Simulation summary

We ran r²SCAN on TaCuAl (No. 38) and found that its interband contribution to ε_2 at 3 eV is 12 and its interband contribution to ε_2 at 5 eV is 9.7.
We ran r²SCAN on LaAu₂ (No. 191) and found that its cell volume per atom is 24 A^3/atom.
We ran r²SCAN on C₄H₆FN₃Zn (No. 122) and found that its powder d_eff is 0.07 pm/V, its maximum second-order NLO coefficient d for co-polarized fundamental and SH waves is 0.09 pm/V and its Miller δ is 0.017 pm/V.
When NiTaMo₄ (No. 65) is calculated with EAM (force field), the bulk elastic modulus is 212 GPa.
We ran r²SCAN+rVV10 on C₂₈H₄₀O₂ (No. 2) and found that its shear modulus G is 6.2 GPa, its elastic modulus (E) is 15.5 GPa, its Poisson's ratio is 0.25, its D_calc is 1.17 g/cc, its bulk modulus of elasticity is 9.5 GPa and its universal elastic anisotropy index is 3.7.
When Ca₂Co₂GeN (No. 71) is calculated with r²SCAN, the stiffness matrix element C44 is 20.0 GPa, the stiffness matrix element C55 is 22.2 GPa and the stiffness matrix element C66 is 63.1 GPa.
When BaMg₅Si₃ (No. 63) (absolute temperature 600 K) is calculated with r²SCAN, the wavenumber below which modes carry 50% of the heat in a polycrystal with 100 nm grains is 71 cm⁻¹ and the wavenumber below which modes carry 90% of the heat in a polycrystal with 100 nm grains is 245 cm⁻¹.
We ran rev-vdW-DF2 on MnCrS₄ (No. 187) (superlattice with a 1 + 1 repeat) and found that its magnetic moment is 0.2 μ_B/atom.
When Ba₆IrS₂Br₃ (No. 12) is calculated with r²SCAN+rVV10, the distance to the convex hull is 13 meV atom⁻¹, the cohesive energy per atom is 4.46 eV per atom, the D_calc is 5.20 g/cc and the ΔH_f (incl. SOC) is -1.826 eV per atom.
We ran r²SCAN on Ba₂Ni₂I (No. 166) and found that its bulk elastic modulus is 36 GPa.
When K₂Li₂UTe₄ (No. 12) is calculated with r²SCAN+rVV10, the unsigned on-site spin magnetic moment (U, w/ SOC) is 2.00 Bohr magnetons.
When BaYLiSSe2 (Cmcm) is calculated with HSE, the computed electronic band gap is 2.4 eV.
When LiRhF₆ (No. 148) is calculated with GGA-PBEsol, the wavenumber of the lowest-lying optical phonon at the Brillouin zone centre (negative if imaginary) is 82.80 cm⁻¹.
We ran r²SCAN on CuAl₅Se₈ (No. 216) and found that its vibrational free energy F_vib at T = 50 K is 36 meV atom⁻¹, its vibrational free energy F_vib at T = 100 K is 33 meV atom⁻¹, its vibrational free energy F_vib at T = 200 K is 16 meV atom⁻¹, its vibrational free energy F_vib at T = 298 K is -10 meV atom⁻¹, its vibrational free energy F_vib at T = 600 K is -134 meV atom⁻¹ and its vibrational free energy F_vib at T = 1000 K is -358 meV atom⁻¹.
We ran r²SCAN+rVV10 with HSE06 band edges on F incorporated on the Se sublattice in ordered W₀.₅Mo₀.₅Se₂ (No. 35) (4e site (0, 0.12, 0.33)) and found that its unpaired electron count at charge +1 is 0.00 and its unpaired electron count at charge 0 is 1.
We ran r²SCAN+rVV10 on BaLa₂Te₄ (100) (No. 63) (BaLa₂Te₄ termination above BaLa₂Te₄, from the bulk band edges) and found that its conduction band minimum below the vacuum level is 4.3 eV.
We ran r²SCAN+rVV10 on Cmc21 WP2(010) on Im-3m Nb(110), fit 3 and found that its work per unit area to separate the interface into two free surfaces is 3.24 J m⁻², its shortest film–substrate distance is 2.37 Å and its work function difference (WP₂ minus Nb) is 0.399 eV.
When MgCuZnCdSe₄ (No. 82) (at 6 GPa) is calculated with r²SCAN+D4, the density of electronic states g(E) within roughly 0.2 eV on either side of the Fermi level is 0.587 states/eV per atom.
We ran r²SCAN+U on parageorgbokiite (Cu₅O₂(SeO₃)₂Cl₂) and found that its formation energy is -0.9 eV per atom.
We ran r²SCAN on CaIn (100) (No. 221) (a half layer of Ca termination above In) and found that its work function φ is 2.7 eV.
We ran r²SCAN+rVV10 with HSE06 band edges on Cl incorporated on the S sublattice in KCuS (No. 62) and found that its no-phonon line energy for hole trapping by the defect in charge state -1 is 1.61 eV, its lattice relaxation energy for hole capture by the -1 charge state is 0.59 eV, its emission peak energy for radiative hole capture in charge state -1 is 1.02 eV and its full width at half maximum of the emission band at 300 K for hole capture at charge -1 is 0.42 eV.
We ran r²SCAN on RhPtSn₄ (No. 123) and found that its real relative permittivity (n² − k²) at 633 nm is 3.1 and its imaginary part of the relative permittivity at 633 nm is 19.
We ran r²SCAN+rVV10 on a film of KHoS₂(10-14) (R-3m) on InN(10-10) (P6₃mc) and found that its work per unit area to separate the interface into two free surfaces is 0.92 J m⁻², its shortest film–substrate distance is 2.32 Å and its interface dipole is -0.73 eV.
We ran r²SCAN on WRuB₄ (No. 187) and found that its W 5d orbital occupancy per atom is 4.8, its barycentre of the filled part of the W 5d band referenced to the Fermi energy is -3.31 eV, its Ru 4d orbital occupancy per atom is 7.0, its barycentre of the filled part of the Ru 4d band referenced to the Fermi energy is -3.90 eV, its B 2p orbital occupancy per atom is 2.4 and its barycentre of the filled part of the B 2p band referenced to the Fermi energy is -4.88 eV.